First-principles data

crystal	symmetry	theory	remark	result
Al(100) [Fm3̄m]/SrHfO₃(010) [Pnma] junction	-	r2SCAN+rVV10	-	minimum interfacial distance 1.87 Å; dipole potential step across the interface 1.87 eV
C₆H₄BClF₃PO₂	C2/c	rVV10	doubtful	harmonic average of the effective mass of holes over crystal directions 5.657 m_e